First-principles data

## AlLaPtAu [R3m]
BEEF-vdW results
unit-cell volume (hexagonal axes, Z = 3): 268.1 Å³
volume per atom: 22.34 Å³

## MoWS3Se [P3m1, No. 156]
MACE-MPA-0+D3(BJ) (machine-learned potential) results
cell volume: 221.4 Å³
number of formula units Z: 2

## MoW2O9 [P-3m1, No. 164]
PBEsol results
unit cell volume: 164.0 Å³
number of formula units Z: 1
volume per atom: 13.67 Å³

## SnTa2S2Se4 [P3m1, No. 156]
r2SCAN+D3(BJ) results
volume of the conventional unit cell (9 atoms): 207.2 Å³

## Mo2S2SeTe [P3m1]
MACE-MPA-0+D3(BJ) (machine-learned potential) results
conventional cell volume: 119.1 Å³
number of formula units Z: 1

## delafossite FeAgO2 [R-3m, No. 166]
r²SCAN results
unit cell volume (hexagonal axes, Z = 3): 148.4 Å³

## Bi6Sr4O13 [Amm2, No. 38]
HSE06 results
unit cell volume (Z = 2): 835.4 Å³

## Mo5Ti2Ta [I4/mmm, No. 139]
EAM (force field) results
cell volume V (Z = 2): 259.6 Å³

## Cr8Fe3MgO16 [P-4m2, No. 115]
r2SCANh results
conventional cell volume: 290.6 Å³
number of atoms in the cell: 28

## Sn2Pb6Te3SSe4 [Cm, No. 8]
r²SCAN results
unit-cell volume: 987.7 Å³
number of formula units Z: 2

## Ga2OF4 [P2_1/c, No. 14]
r²SCAN results
unit cell volume: 339.9 Å³
number of atoms in the cell: 28

## Na2MgZnSTe2 [Cm]
r²SCAN results
volume of the conventional unit cell: 379.9 Å³
number of atoms in the cell: 14

## Sn2Pb3Se4Te [R3m, No. 160]
PBEsol results
cell volume (hexagonal axes, 30 atoms): 854.3 Å³

## Ni12PtFeCo4 [P-1, No. 2]
EAM (force field) results
cell volume V: 199.2 Å³
number of formula units Z: 1

## Ag13In3 [Amm2]
MACE-MPA-0 (machine-learned potential) results
unit cell volume: 601.5 Å³
number of atoms in the cell: 32
volume per atom: 18.80 Å³

## WBC [Pnma, No. 62]
r²SCAN results
cell volume (12 atoms): 112.6 Å³
volume per atom: 9.380 Å³

## Pt4IrFe5 [Pmmm, No. 47]
r²SCAN results
unit cell volume (10 atoms): 138.0 Å³

## Nb3HfSi4 [Pmmm, No. 47]
PET-OMAD-S (machine-learned potential) results
unit cell volume: 127.1 Å³
number of formula units Z: 1

## CsSb2F7 [C2/c, No. 15]
r2SCAN+rVV10 results
unit-cell volume: 694.0 Å³
number of formula units Z: 4
volume per atom: 17.35 Å³

## Pb2RbF5 [I4/mmm, No. 139]
r2SCAN+rVV10 results
conventional cell volume (16 atoms): 281.9 Å³

## Cu2Pt3La [P6/mmm, No. 191]
r²SCAN results
cell volume V (Z = 1): 104.0 Å³
volume per atom: 17.33 Å³

## In4P3As [Amm2, No. 38]
LDA results
volume of the conventional unit cell: 409.5 Å³
number of formula units Z: 2
volume per atom: 25.59 Å³

## BiAgSCl2 [Cmcm, No. 63]
PET-OMAD-S+D3(BJ) (machine-learned potential) results
unit cell volume (Z = 4): 443.8 Å³
volume per atom: 22.19 Å³

## Zr3Mn2S8 [C2/m, No. 12]
PBEsol results
cell volume: 522.4 Å³
number of atoms in the cell: 26
volume per atom: 20.09 Å³

## Hf2SnSiO8 [Cmm2]
MACE-MPA-0 (machine-learned potential) results
unit cell volume (24 atoms): 272.9 Å³

## Sc2NiVO6 [R3]
r²SCAN results
unit-cell volume (hexagonal axes): 318.0 Å³
number of formula units Z: 3

## Cd5Ag [P4/mmm, No. 123]
PBEsol results
conventional cell volume: 118.5 Å³
number of atoms in the cell: 6

## PNO2Br6 [C2/m]
rev-vdW-DF2 results
volume of the conventional unit cell (Z = 2): 491.8 Å³

## Ti2N2O [Cmc21]
PBEsol results
unit cell volume: 325.8 Å³
number of atoms in the cell: 20

## InAuLi2 [F-43m, No. 216]
PET-OMAD-S (machine-learned potential) results
volume of the unit cell: 266.4 Å³
number of atoms in the cell: 16
volume per atom: 16.65 Å³

## double perovskite WCa3O6
MS2 results
conventional cell volume (20 atoms): 256.6 Å³
volume per atom: 12.83 Å³

## Np2CdLiO8 [C2/m, No. 12]
r²SCAN results
unit cell volume: 319.7 Å³
number of atoms in the cell: 24